Simulation summary

r²SCAN+rVV10 gives amorphous As5Se51S44 (remark: a learned potential made the glass; its conductivities tend to be high) a minimum thermal conductivity at 300 K (Cahill-Pohl model) of 0.25 W/(m·K), a κ_min (Cahill-Pohl, high-T limit) of 0.25 W/(m·K), a longitudinal acoustic (LA) sound velocity vLA of 2.11 km/s and a vT of 1.10 km/s.
r²SCAN+rVV10 predicts that a-Se-Sb-As (24 at.% Sb and 18 at.% As, balance Se) (remark: a learned potential made the glass; its conductivities tend to be high) has a minimum thermal conductivity at 300 K (Cahill-Pohl model) of 0.25 W/(m·K), a κ_min (Cahill-Pohl, high-T limit) of 0.26 W/(m·K), a longitudinal acoustic (LA) sound velocity vLA of 2.17 km/s and a vT of 1.14 km/s.
r²SCAN+rVV10 gives a-HfON (37.8 at.% Hf, 35.5 at.% O and 26.7 at.% N) (remark: a learned potential made the glass) a minimum thermal conductivity at 300 K (Cahill-Pohl model) of 0.89 W/(m·K), a κ_min (Cahill-Pohl, high-T limit) of 0.98 W/(m·K), a longitudinal acoustic (LA) sound velocity vLA of 4.70 km/s and a vT of 2.47 km/s.
r²SCAN+rVV10 predicts that a-Si0.663C0.337:H (11 at.% H, 2.535 g/cc) (remark: a learned potential made the glass) has a minimum thermal conductivity at 300 K (Cahill-Pohl model) of 1.4 W/(m·K), a κ_min (Cahill-Pohl, high-T limit) of 1.9 W/(m·K), a longitudinal acoustic (LA) sound velocity vLA of 8.63 km/s and a vT of 5.22 km/s.